{"compound": "Mn3Fe3Si2", "space_group": "No. 160", "method": "r2SCAN", "formation energy relative to the convex hull [meV atom⁻¹]": 73, "cohesive energy Ec [eV per atom]": 4.32, "DOS at EF [per eV per atom]": 0.50, "band value of the electronic specific heat coefficient [mJ/(mol K²)]": 9.36, "ρ [g/cm³]": 6.77}
{"compound": "Cu3CrTe3S", "space_group": "No. 160", "method": "r2SCAN", "formation energy relative to the convex hull [meV atom⁻¹]": 95, "cohesive energy Ec [eV per atom]": 3.35, "DOS at EF [per eV per atom]": 0.27, "band value of the electronic specific heat coefficient [mJ/(mol K²)]": 5.12, "ρ [g/cm³]": 5.66, "SOC-corrected formation energy [eV per atom]": -0.233}
{"compound": "ScPd6In8", "space_group": "No. 148", "method": "r2SCAN", "formation energy relative to the convex hull [meV atom⁻¹]": 5, "cohesive energy Ec [eV per atom]": 3.80, "DOS at EF [per eV per atom]": 0.27, "band value of the electronic specific heat coefficient [mJ/(mol K²)]": 9.6, "ρ [g/cm³]": 8.87}
{"compound": "Ru2Rh", "space_group": "No. 12", "method": "r2SCAN", "formation energy relative to the convex hull [meV atom⁻¹]": 14, "cohesive energy Ec [eV per atom]": 6.01, "DOS at EF [per eV per atom]": 0.93, "band value of the electronic specific heat coefficient [mJ/(mol K²)]": 6.54, "ρ [g/cm³]": 12.45}
{"compound": "SrLaMn2O6", "space_group": "I-42m", "method": "r2SCAN+U", "formation energy relative to the convex hull [meV atom⁻¹]": 0.0, "DOS at EF [per eV per atom]": 0.11, "band value of the electronic specific heat coefficient [mJ/(mol K²)]": 2.7, "ρ [g/cm³]": 6.24, "measured": "La0.5Sr0.5MnO3 (alloy, rhombohedral perovskite, R-3c): density = 6.24 g/cm³ (powder XRD Rietveld)"}
{"compound": "Hf2ZrGa2", "space_group": "No. 127", "method": "r2SCAN", "formation energy relative to the convex hull [meV atom⁻¹]": 38, "cohesive energy Ec [eV per atom]": 5.35, "DOS at EF [per eV per atom]": 0.69, "band value of the electronic specific heat coefficient [mJ/(mol K²)]": 8.20, "ρ [g/cm³]": 10.05, "SOC-corrected formation energy [eV per atom]": -0.531}
{"compound": "La5Ni2Ga", "space_group": "I4/mcm", "method": "r2SCAN", "formation energy relative to the convex hull [meV atom⁻¹]": 19, "cohesive energy Ec [eV per atom]": 4.29, "DOS at EF [per eV per atom]": 0.68, "band value of the electronic specific heat coefficient [mJ/(mol K²)]": 12.72, "ρ [g/cm³]": 6.81}
{"compound": "BaSrSn4", "space_group": "No. 216", "method": "r2SCAN", "formation energy relative to the convex hull [meV atom⁻¹]": 134, "cohesive energy Ec [eV per atom]": 3.33, "DOS at EF [per eV per atom]": 0.08, "band value of the electronic specific heat coefficient [mJ/(mol K²)]": 1.20, "ρ [g/cm³]": 6.09, "SOC-corrected formation energy [eV per atom]": -0.515}
{"compound": "SrLa3Cr4O12", "space_group": "No. 8", "method": "r2SCAN", "formation energy relative to the convex hull [meV atom⁻¹]": 0.0, "cohesive energy Ec [eV per atom]": 6.15, "DOS at EF [per eV per atom]": 0.26, "band value of the electronic specific heat coefficient [mJ/(mol K²)]": 12.0, "ρ [g/cm³]": 6.51}
{"compound": "ScMg2Au", "space_group": "No. 216", "method": "r2SCAN", "formation energy relative to the convex hull [meV atom⁻¹]": 52, "cohesive energy Ec [eV per atom]": 3.17, "DOS at EF [per eV per atom]": 0.42, "band value of the electronic specific heat coefficient [mJ/(mol K²)]": 4.00, "ρ [g/cm³]": 6.30, "SOC-corrected formation energy [eV per atom]": -0.471}
{"compound": "Hf2NiAu3", "space_group": "No. 99", "method": "r2SCAN", "formation energy relative to the convex hull [meV atom⁻¹]": 0.0, "cohesive energy Ec [eV per atom]": 5.19, "DOS at EF [per eV per atom]": 0.22, "band value of the electronic specific heat coefficient [mJ/(mol K²)]": 3.18, "ρ [g/cm³]": 16.13, "SOC-corrected formation energy [eV per atom]": -0.619}
{"compound": "V3Te4Se2", "space_group": "No. 156", "method": "r2SCAN+rVV10", "formation energy relative to the convex hull [meV atom⁻¹]": 163, "cohesive energy Ec [eV per atom]": 3.88, "DOS at EF [per eV per atom]": 0.17, "band value of the electronic specific heat coefficient [mJ/(mol K²)]": 3.69, "ρ [g/cm³]": 6.10, "SOC-corrected formation energy [eV per atom]": -0.517}
{"compound": "Ni3Pt2Al4", "space_group": "No. 12", "method": "r2SCAN", "formation energy relative to the convex hull [meV atom⁻¹]": 69, "cohesive energy Ec [eV per atom]": 5.16, "DOS at EF [per eV per atom]": 0.30, "band value of the electronic specific heat coefficient [mJ/(mol K²)]": 6.39, "ρ [g/cm³]": 9.68, "SOC-corrected formation energy [eV per atom]": -0.739}
{"compound": "TiAgSn", "space_group": "No. 194", "method": "r2SCAN", "formation energy relative to the convex hull [meV atom⁻¹]": 169, "cohesive energy Ec [eV per atom]": 3.68, "DOS at EF [per eV per atom]": 0.45, "band value of the electronic specific heat coefficient [mJ/(mol K²)]": 3.21, "ρ [g/cm³]": 7.98, "SOC-corrected formation energy [eV per atom]": -0.077}
{"compound": "CaAu5Ga", "space_group": "I-4m2", "method": "r2SCAN", "formation energy relative to the convex hull [meV atom⁻¹]": 14, "cohesive energy Ec [eV per atom]": 3.58, "DOS at EF [per eV per atom]": 0.33, "band value of the electronic specific heat coefficient [mJ/(mol K²)]": 5.46, "ρ [g/cm³]": 13.6, "SOC-corrected formation energy [eV per atom]": -0.441}
{"compound": "CeCu6O8Br", "space_group": "Fm-3m", "method": "r2SCAN", "formation energy relative to the convex hull [meV atom⁻¹]": 0.0, "cohesive energy Ec [eV per atom]": 4.52, "DOS at EF [per eV per atom]": 0.09, "band value of the electronic specific heat coefficient [mJ/(mol K²)]": 3.4, "ρ [g/cm³]": 6.05}